DFT results

formula, symmetry, method, rigidity modulus [GPa], modulus of elasticity in tension [GPa]
MnVO₄, "C2/m, no. 12", r2SCAN+U, 50, 130